Within PBEsol, Na3Mn2BiO6 (C2, monoclinic) is found to have a volume of the unit cell (24 atoms) of 292.6 Å³.